Compound & Space group & Case & Functional & Remark & Result \\
\hline
trigonal Ge2As2Te5(0001)/orthorhombic CsS(101) junction & - & - & r2SCAN+rVV10 & - & work of separation 0.22 J/m²; shortest distance across 3.81 Å; interface dipole 1.60 eV \\
(11-3) Ca2 Pd2 Sn1 surface & C2/c & - & r²SCAN & - & surface energy 0.89 J/m² \\
Ga1 N1 V3 & Cmcm & - & PBEsol & - & formation energy -0.79 eV per atom \\
F7 Mn2 Rb2 Tl1 & I4/mmm & - & r2SCAN+U & - & electrons per atom (filled shells, Mn 3d) 5.2; band centre from the valence band top (filled shells, Mn 3d) -1.61 eV; electrons per atom (filled shells, F 2p) 5.7; band centre from the valence band top (filled shells, F 2p) -3.88 eV \\
Sc2AgAl2 & C2/m & - & r²SCAN & - & absorption of a small sphere in water (400 to 700 nm) 23 μm²/μm³; absorption of a small sphere in water (700 to 1350 nm) 5.5 μm²/μm³ \\
LaAg3P2S8 & C2/c & La vacancy, in the growth that favours it most & r2SCAN with HSE06 band edges & - & formation energy with Fermi level at valence band top (charge +1) 0.73 eV; formation energy with Fermi level at valence band top (charge -1) 2.13 eV; formation energy with Fermi level at valence band top (charge -2) 3.56 eV; formation energy with Fermi level at valence band top (charge -3) 5.14 eV \\
Ta2Co & I4/mcm & -3% biaxial strain in the (001) plane, other dimensions held & r²SCAN & - & lowest optical phonon at the zone centre (negative if imaginary) 114.5 cm⁻¹ \\
ScInS3 & P21/m & at 300 K & r2SCAN+rVV10 & - & lattice thermal conductivity within one 100 nm grain (a) 1.2 W/(m K); lattice thermal conductivity within one 100 nm grain (b) 2.5 W/(m K); lattice thermal conductivity within one 100 nm grain (c) 0.66 W/(m K) \\
Cu1 Zn7 & Fmmm & -4.5% (010) biaxial strain, out-of-plane dimension fixed & r²SCAN & - & mean in-plane stress, positive in tension -12.95 GPa \\
Cr2AlB2 & P4/mbm & - & r²SCAN & The state that began with all its spins parallel has moments of quite other sizes, and lies 4.0 meV per spin above this order in r2SCAN, which is far less than in the model. So its spins don't follow the model, and none of these values can be relied on & mean field temperature 77 K; magnon bandwidth 158 meV \\
Hf1 Ni2 Te3 & P2_1/m & - & r2SCAN+rVV10 & - & nearest neighbours (Ni–Te) 2.51 Å; nearest neighbours (Ni–Hf) 2.68 Å \\
Al1 Ba1 Si1 & Pnma & - & r²SCAN & - & field gradient Vzz (Ba) 3.29 ×10²¹ V/m²; field gradient's asymmetry (Ba) 0.36; quadrupole coupling size (Ba) 18.8 MHz; highest NQR line (Ba) 9.58 MHz; field gradient Vzz (Al) 1.22 ×10²¹ V/m²; field gradient's asymmetry (Al) 0.36 \\
Ba3 Cu3 Si2 & R-3m & - & r²SCAN & - & plasma frequency 3.08 eV; rms Fermi velocity 4.61 ×10⁵ m/s; resistivity times mean free path 25.5 ×10⁻¹⁶ Ω m²; lowest plasma frequency 2.91 eV; highest plasma frequency 3.40 eV; resistivity times mean free path along best axis 20.8 ×10⁻¹⁶ Ω m² \\
S1 Sb4 Y5 & I4/m & - & Eliashberg theory (on r2SCAN's linear response, with PBEsol's spin-orbit correction) & - & Sommerfeld coefficient γ in r2SCAN, with any correction for spin-orbit coupling 6.16 mJ/(mol K²); superconducting temperature by anisotropic Eliashberg theory in r2SCAN, with any correction for spin-orbit coupling 0.0 K; electron-phonon coupling λ 0.20; superconducting temperature by isotropic Eliashberg theory 0.0 K; product of λ and the phonons' mean square energy in r2SCAN, with any correction for spin-orbit coupling 56 meV²; logarithmic mean energy of the phonons that couple in r2SCAN, with any correction for spin-orbit coupling 14.2 meV \\
N4 Sn2 Ta1 Y1 & Pbca & - & r2SCAN+rVV10 & - & magnetic moment 0.00 μB per atom \\
a-O-In (40 at.% In, balance O) & - & platinum substitutional on indium (Pt_In) & HSE06 & this method failed its lab check; a learned potential made the glass; only 2 of 6 sites gave a value & standard deviation over sites of the transition level above valence band (-1/-2) 0.27 eV; standard deviation over sites of the transition level above valence band (-2/-3) 0.22 eV; standard deviation over sites of the transition level above valence band (-1/-3) 0.25 eV \\
ordered Ba0.5Ca0.5CdSnP2 & R3m & temperature: 600, bands: hse06, carriers: holes, doping: 19 & AMSET without the carriers' screening of phonons (r2SCAN's bands fitted to HSE06's, with spin-orbit coupling) & - & Seebeck coefficient with 10¹⁹ holes per cm³ at 600 K by AMSET 356 μV/K; peak power factor with holes at 600 K by AMSET 14.7 μW/(cm K²); peak power factor with holes at 600 K by AMSET along the best axis 20.7 μW/(cm K²); ratio of the best axis's peak power factor with holes at 600 K by AMSET to the worst axis's at that doping 6.1; peak figure of merit with holes at 600 K for an assumed lattice 0.65 \\
amorphous Ga28Si20Ge8Se44 & - & - & r2SCAN+rVV10 & a learned potential made the glass & density 4.38 g/cm³ \\
Pd4Zn3Al & I4/mmm & - & PET-OMat-S (machine-learned potential) & - & lowest optical phonon at the zone centre (negative if imaginary) 81.91 cm⁻¹ \\
terbium bismuthide & Fm-3m & - & r2SCAN+rVV10 & 4f levels left out & calculated band gap 0.00 eV \\
Co24Pt5 & I-43m & - & r²SCAN & - & shear modulus 67.8 GPa; Young's modulus 185 GPa; Poisson ratio 0.36; density 11.8 g/cm³; hydrostatic bulk modulus 223 GPa; universal anisotropy index 0.62 \\
Cu4 Mg1 Ti1 & F-43m & - & PBEsol & - & density of states within about 0.2 eV of the Fermi level 0.575 states/eV per atom \\
O4 Os1 Pb1 & Cmcm & - & r²SCAN & - & calculated band gap with spin-orbit coupling 0.00 eV \\
C1 F1 O3 Rb3 & R-3c & hole-type charge carriers & r2SCAN + SOC & The holes are so heavy that they may hop rather than move in bands, which the calculation assumes & highest power factor over relaxation time (300 K) 3.6 ×10¹⁰ W/(m K² s); highest power factor over relaxation time (600 K) 2.5 ×10¹⁰ W/(m K² s); highest power factor over relaxation time (900 K) 1.8 ×10¹⁰ W/(m K² s) \\